According to r2SCAN, SrNiPdSi2 (I-4m2) has an energy above hull of 53 meV/atom, a cohesive energy of 4.61 eV/atom, a states at Fermi level of 0.57 per eV per atom, an unenhanced Sommerfeld coefficient of 6.70 mJ/(mol K²) and a density of 5.84 g/cm³.
At the r2SCAN level, the Y-Rh-Zn compound Y2Rh2Zn3 (C2/m, #12) shows an energy above hull of 18 meV/atom, a cohesive energy of 4.03 eV/atom, a states at Fermi level of 0.46 per eV per atom, an unenhanced Sommerfeld coefficient of 7.56 mJ/(mol K²) and a density of 7.53 g/cm³.
According to r2SCAN, the Zr-Pt-Zn compound ZrPtZn5 (P4/mmm, #123) has an energy above hull of 25 meV/atom, a cohesive energy of 3.09 eV/atom, a states at Fermi level of 0.30 per eV per atom, an unenhanced Sommerfeld coefficient of 4.97 mJ/(mol K²), a density of 8.74 g/cm³ and a formation energy with spin-orbit coupling of -0.411 eV/atom.
At the r²SCAN+rVV10 level, AgTe2S (Cm) shows an energy above hull of 85 meV/atom, a cohesive energy of 2.78 eV/atom, a states at Fermi level of 0.32 per eV per atom, an unenhanced Sommerfeld coefficient of 3.04 mJ/(mol K²), a density of 6.34 g/cm³ and a formation energy with spin-orbit coupling of 0.035 eV/atom.
At the r2SCAN level, the Ru-Pt-Au compound RuPt2Au (R-3m, #166) shows an energy above hull of 81 meV/atom, a cohesive energy of 5.21 eV/atom, a states at Fermi level of 1.06 per eV per atom, an unenhanced Sommerfeld coefficient of 9.96 mJ/(mol K²), a density of 18.58 g/cm³ and a formation energy with spin-orbit coupling of 0.059 eV/atom.
According to r2SCAN, the Sr-Y compound Sr8Y (I4/mmm, #139) has an energy above hull of 87 meV/atom, a cohesive energy of 1.97 eV/atom, a states at Fermi level of 0.90 per eV per atom, an unenhanced Sommerfeld coefficient of 19.17 mJ/(mol K²) and a density of 2.75 g/cm³.
At the r2SCAN level, the Sc-Co-Pd-Ga compound Sc2CoPdGa4 (Amm2, #38) shows an energy above hull of 33 meV/atom, a cohesive energy of 4.17 eV/atom, a states at Fermi level of 0.47 per eV per atom, an unenhanced Sommerfeld coefficient of 8.88 mJ/(mol K²) and a density of 6.88 g/cm³.
At the r²SCAN+rVV10 level, indium monotelluride (InTe) (P63/mmc, #194) shows an energy above hull of 61 meV/atom, a cohesive energy of 2.95 eV/atom, a states at Fermi level of 0.31 per eV per atom, an unenhanced Sommerfeld coefficient of 1.46 mJ/(mol K²), a density of 6.72 g/cm³ and a formation energy with spin-orbit coupling of -0.374 eV/atom. In experiments on InTe (I4/mcm), the formation enthalpy is -17.2 kcal/mol (298 K). In experiments on InTe (tetragonal, I4/mcm), the density is 6.29 g/cm³.
According to r2SCAN, the Y-Hg compound YHg3 (P63/mmc, #194) has an energy above hull of 0.0 meV/atom, a cohesive energy of 1.80 eV/atom, a states at Fermi level of 0.46 per eV per atom, an unenhanced Sommerfeld coefficient of 4.40 mJ/(mol K²), a density of 12.27 g/cm³ and a formation energy with spin-orbit coupling of -0.483 eV/atom.
According to r2SCAN, nickel gold selenide (NiAuSe4) (P2/m, #10) has an energy above hull of 11 meV/atom, a cohesive energy of 3.23 eV/atom, a states at Fermi level of 0.23 per eV per atom, an unenhanced Sommerfeld coefficient of 3.30 mJ/(mol K²), a density of 7.34 g/cm³ and a formation energy with spin-orbit coupling of -0.200 eV/atom.
According to r²SCAN+U, Ba2Pr2Co4O11 (P2/m) has an energy above hull of 15 meV/atom, a states at Fermi level of 0.11 per eV per atom, an unenhanced Sommerfeld coefficient of 4.8 mJ/(mol K²), a density of 6.70 g/cm³ and a net moment without 4f moments of 0.00 μB per formula unit.
At the r2SCAN level, ordered ScIn0.5Al0.5 (I4/mmm, #139) shows an energy above hull of 17 meV/atom, a cohesive energy of 4.01 eV/atom, a states at Fermi level of 0.53 per eV per atom, an unenhanced Sommerfeld coefficient of 2.48 mJ/(mol K²) and a density of 4.63 g/cm³.
At the r2SCAN level, Y6NiAs2 (P-62m) shows an energy above hull of 88 meV/atom, a cohesive energy of 4.71 eV/atom, a states at Fermi level of 0.52 per eV per atom, an unenhanced Sommerfeld coefficient of 10.98 mJ/(mol K²) and a density of 5.54 g/cm³.
According to r²SCAN+rVV10, lanthanum bismuth antimonide (LaBi2Sb) (P4/mmm, #123) has an energy above hull of 105 meV/atom, a cohesive energy of 3.68 eV/atom, a states at Fermi level of 0.59 per eV per atom, an unenhanced Sommerfeld coefficient of 5.52 mJ/(mol K²), a density of 9.41 g/cm³ and a formation energy with spin-orbit coupling of -0.645 eV/atom.
At the r2SCAN level, the Sc-Co-Zn compound ScCoZn (Imma, #74) shows an energy above hull of 47 meV/atom, a cohesive energy of 3.70 eV/atom, a states at Fermi level of 0.65 per eV per atom, an unenhanced Sommerfeld coefficient of 4.59 mJ/(mol K²) and a density of 6.22 g/cm³.
According to r2SCAN, ScRuPtSn (I-4m2) has an energy above hull of 75 meV/atom, a cohesive energy of 5.57 eV/atom, a states at Fermi level of 0.25 per eV per atom, an unenhanced Sommerfeld coefficient of 2.32 mJ/(mol K²), a density of 11.39 g/cm³ and a formation energy with spin-orbit coupling of -0.739 eV/atom.
According to r2SCAN, the Sc-Ni-Pt-Au compound Sc4Ni2PtAu (R-3m, #166) has an energy above hull of 24 meV/atom, a cohesive energy of 5.08 eV/atom, a states at Fermi level of 0.57 per eV per atom, an unenhanced Sommerfeld coefficient of 10.72 mJ/(mol K²), a density of 8.33 g/cm³ and a formation energy with spin-orbit coupling of -0.776 eV/atom.
At the r2SCAN level, the Mg-Cu-Zn compound Mg2CuZn (P4/mmm, #123) shows an energy above hull of 83 meV/atom, a cohesive energy of 2.27 eV/atom, a states at Fermi level of 0.27 per eV per atom, an unenhanced Sommerfeld coefficient of 2.56 mJ/(mol K²) and a density of 4.55 g/cm³.
According to r²SCAN+rVV10, TlCu2MnTe4 (I-42m) has an energy above hull of 62 meV/atom, a cohesive energy of 3.22 eV/atom, a states at Fermi level of 0.31 per eV per atom, an unenhanced Sommerfeld coefficient of 5.92 mJ/(mol K²), a density of 6.44 g/cm³ and a formation energy with spin-orbit coupling of -0.204 eV/atom.
At the r2SCAN level, titanium chromium phosphide (TiCrP) (P-62m, #189) shows an energy above hull of 5 meV/atom, a cohesive energy of 4.79 eV/atom, a states at Fermi level of 0.40 per eV per atom, an unenhanced Sommerfeld coefficient of 2.85 mJ/(mol K²) and a density of 5.72 g/cm³.
According to r2SCAN, the Ti-Fe-Ir compound TiFe4Ir (F-43m, #216) has an energy above hull of 116 meV/atom, a cohesive energy of 5.28 eV/atom, a states at Fermi level of 0.83 per eV per atom, an unenhanced Sommerfeld coefficient of 11.70 mJ/(mol K²), a density of 9.99 g/cm³ and a formation energy with spin-orbit coupling of -0.205 eV/atom.
According to r2SCAN, the Sc-Ni-Pt compound Sc2Ni2Pt (P4/mbm, #127) has an energy above hull of 112 meV/atom, a cohesive energy of 5.32 eV/atom, a states at Fermi level of 0.60 per eV per atom, an unenhanced Sommerfeld coefficient of 7.15 mJ/(mol K²), a density of 8.64 g/cm³ and a formation energy with spin-orbit coupling of -0.700 eV/atom.
At the r2SCAN level, ordered ScGa0.8Al0.2 (P4/mmm, #123) shows an energy above hull of 55 meV/atom, a cohesive energy of 4.11 eV/atom, a states at Fermi level of 0.39 per eV per atom, an unenhanced Sommerfeld coefficient of 1.86 mJ/(mol K²) and a density of 4.71 g/cm³.
At the r2SCAN level, the La-Co-Ru compound La8Co3Ru (Cm, #8) shows an energy above hull of 145 meV/atom, a cohesive energy of 4.32 eV/atom, a states at Fermi level of 0.78 per eV per atom, an unenhanced Sommerfeld coefficient of 22.1 mJ/(mol K²) and a density of 5.84 g/cm³.
At the r2SCAN level, strontium indium germanide (SrInGe) (Pnma, #62) shows an energy above hull of 40 meV/atom, a cohesive energy of 3.25 eV/atom, a states at Fermi level of 0.27 per eV per atom, an unenhanced Sommerfeld coefficient of 1.89 mJ/(mol K²) and a density of 5.59 g/cm³.
At the r2SCAN level, the V-Ru compound VRu (P2/m, #10) shows an energy above hull of 7 meV/atom, a cohesive energy of 5.81 eV/atom, a states at Fermi level of 0.48 per eV per atom, an unenhanced Sommerfeld coefficient of 2.26 mJ/(mol K²) and a density of 9.39 g/cm³.
According to r2SCAN, the Ca-Ag-Au compound CaAg2Au8 (C2/m, #12) has an energy above hull of 38 meV/atom, a cohesive energy of 3.44 eV/atom, a states at Fermi level of 0.25 per eV per atom, an unenhanced Sommerfeld coefficient of 6.6 mJ/(mol K²), a density of 15.21 g/cm³ and a formation energy with spin-orbit coupling of -0.232 eV/atom.
According to r2SCAN, ordered LaNi2Sn1.5Ge0.5 (P-4m2, #115) has an energy above hull of 33 meV/atom, a cohesive energy of 4.59 eV/atom, a states at Fermi level of 0.65 per eV per atom, an unenhanced Sommerfeld coefficient of 7.65 mJ/(mol K²), a density of 7.99 g/cm³ and a formation energy with spin-orbit coupling of -0.577 eV/atom.
At the r2SCAN level, calcium nickel aluminum silicide (Ca2Ni3AlSi4) (P-4m2, #115) shows an energy above hull of 26 meV/atom, a cohesive energy of 4.64 eV/atom, a states at Fermi level of 0.40 per eV per atom, an unenhanced Sommerfeld coefficient of 9.5 mJ/(mol K²) and a density of 4.21 g/cm³.
At the r2SCAN level, ordered RhSb0.5As0.5 (P21/m, #11) shows an energy above hull of 37 meV/atom, a cohesive energy of 4.58 eV/atom, a states at Fermi level of 0.46 per eV per atom, an unenhanced Sommerfeld coefficient of 2.18 mJ/(mol K²), a density of 9.73 g/cm³ and a formation energy with spin-orbit coupling of -0.495 eV/atom.
At the r2SCAN level, MnPd14Cu (P4/mmm) shows an energy above hull of 2 meV/atom, a cohesive energy of 4.15 eV/atom, a states at Fermi level of 1.04 per eV per atom, an unenhanced Sommerfeld coefficient of 39.0 mJ/(mol K²) and a density of 11.33 g/cm³.
According to r2SCAN, cerium yttrium thorium nitride (Ce3Y2ThN6) (C2/m, #12) has an energy above hull of 16 meV/atom, a cohesive energy of 6.36 eV/atom, a states at Fermi level of 0.49 per eV per atom, an unenhanced Sommerfeld coefficient of 13.7 mJ/(mol K²), a density of 7.86 g/cm³ and a formation energy with spin-orbit coupling of -1.789 eV/atom.